GdY₃V₄O₁₆ (C222, #21), ion: Li, by: interstitial, directions: 1; a learned potential (on structures that it relaxed and DFT didn't); lithium interstitial migration energy along the most favorable pathway (machine-learning potential): 0.09 eV